Sc5SnTe5 (C2/m); r2SCAN+rVV10; shear modulus: 37.3 GPa; Young's modulus: 91.8 GPa; Poisson ratio: 0.23; density: 5.46 g/cm³; hydrostatic bulk modulus: 56.9 GPa; universal anisotropy index: 0.73